Simulation summary

tetragonal Rh2CuAl4 in I4/mmm, #139 / DFT-r2SCAN / mass density 6.309 g/cm³ / average nearest-neighbor distance ⟨dNN⟩ 2.504 Å / unit-cell edge length a 3.251 Å / unit-cell edge length c 18.79 Å / mean distance d_avg of the 13 nearest atoms from the Rh site 2.782 Å
amorphous 55ZnO-26SiO2-19SnO2 (mol%) / r2SCAN+rVV10 (remark: a learned potential made the glass) / ρ 4.858 g/cm³ / Young modulus 87.705 GPa / average coordination number of the cations 4.530 / mean bond length ⟨d⟩ 1.929 Å / formation energy relative to the pure elements -2.049 eV atom⁻¹
Mn2CrO4 in C2/c / DFT-r2SCAN / mass density 4.95 g/cm³ / energy relative to the most stable decomposition products 7 meV atom⁻¹ / E_coh 5.24 eV atom⁻¹
amorphous Al57Si37La6 oxynitride with 37% N / a learned potential / ρ 3.186 g/cm³ / atom density 83.286 atoms/nm³ / average coordination number of the cations 4.353
triclinic AlGeBi in P1, #1 / r2SCAN+rVV10 / mass density 6.73 g/cm³ / energy relative to the most stable decomposition products 55 meV atom⁻¹ / E_coh 3.40 eV atom⁻¹ / N(EF) 0.21 per eV per atom
orthorhombic ordered InBr0.5Cl0.5 in Pmmn, #59, (4+4) SL / DFT-PBEsol / mass density 4.394 g/cm³ / average nearest-neighbor distance ⟨dNN⟩ 3.151 Å / unit-cell edge length a 4.490 Å / cell parameter along the b axis 6.413 Å / unit-cell edge length c 18.11 Å / mean bond length at the Br site for 6-fold coordination 3.236 Å
monoclinic Ga2Cr2VO8 in C2/m, #12 / r2SCAN+U / mass density 4.90 g/cm³
monoclinic BiTa7V7ReO40 in Cm, #8 / r2SCANh / mass density 4.83 g/cm³
monoclinic Y2Sc2Rh in C2/c, #15 / DFT-r2SCAN / mass density 4.80 g/cm³
amorphous Ge39P5Te56 / r2SCAN+rVV10 (remark: a learned potential made the glass) / ρ 5.395 g/cm³ / Young modulus 28.321 GPa / average CN 2.867 / mean bond length ⟨d⟩ 2.666 Å / formation energy relative to the pure elements 0.063 eV atom⁻¹
rhombohedral Cu9Au5 in R-3m, #166 / DFT-r2SCAN / mass density 13.25 g/cm³ / energy relative to the most stable decomposition products 111 meV atom⁻¹ / E_coh 3.66 eV atom⁻¹ / N(EF) 0.33 per eV per atom
monoclinic In2Sn in C2/m, #12 / DFT-r2SCAN / mass density 7.05 g/cm³